First-principles data

Sc8CoZn3 in P63mc by r²SCAN => ΔHf -0.26 eV/atom
cubic Nb6PtAl in No. 200 by r²SCAN => ΔHf -0.36 eV/atom
KLuO2 in P63/mmc by optPBE-vdW => ΔHf -3.00 eV/atom
tetragonal MnNiAs in No. 129 by r²SCAN => ΔHf -0.41 eV/atom
monoclinic BiCuW2O8 in No. 13 by HSE => ΔHf -1.72 eV/atom
tetragonal Ga3BN2P2 in No. 115 by LDA => ΔHf -0.43 eV/atom
tetragonal Cs2GeCl5F in No. 107 by r2SCAN+rVV10 => ΔHf -1.95 eV/atom
monoclinic Cu2Ge3O8 in No. 12 by SevenNet-l3i5 (machine-learned potential) (remark: not the ground state) => ΔHf -1.23 eV/atom
rhombohedral SrIrCu2 in No. 160 by r²SCAN => ΔHf -0.10 eV/atom
monoclinic Ni3(PO4)(P2O7) in No. 14 by r2SCAN+U => ΔHf -1.97 eV/atom
hexagonal PdCuIn2 in No. 187 by BEEF-vdW => ΔHf -0.08 eV/atom
orthorhombic ReOs2 in No. 63 by r²SCAN => ΔHf -0.09 eV/atom
tetragonal HfTiCoIn in No. 99 by r²SCAN => ΔHf -0.27 eV/atom
TlHCl2 in P21/m by BEEF-vdW (remark: doubtful: it relaxed to a cell whose proportions differ from the given one's by over 8%) => ΔHf -0.87 eV/atom
Mo3N2 in P63/mmc by r²SCAN => ΔHf -0.34 eV/atom
MgPd4GaAl2 in R-3m by r²SCAN => ΔHf -0.79 eV/atom
monoclinic Ba6Pd3Au in No. 11 by r²SCAN => ΔHf -0.52 eV/atom
Ta1.5Nb1.5B2 in No. 127, randomly mixed alloy by r²SCAN => ΔHf -0.73 eV/atom
CaFeF4 in C2/c by r2SCAN+U => ΔHf -3.37 eV/atom
Ca2Cd2AsS2Cl in Imm2 by WC => ΔHf -1.30 eV/atom
monoclinic CdGa2TeO6 in No. 15 by r²SCAN => ΔHf -1.60 eV/atom
monoclinic InBiO4 in No. 15 by mBEEF (remark: doubtful: it includes the strain energy of another functional's geometry) => ΔHf -1.23 eV/atom
chalcopyrite BeSnAs2 in I-42d by rev-vdW-DF2 => ΔHf -0.19 eV/atom
monoclinic C4H12Cl4S2Zr in No. 9 by r2SCAN+rVV10 => ΔHf -0.63 eV/atom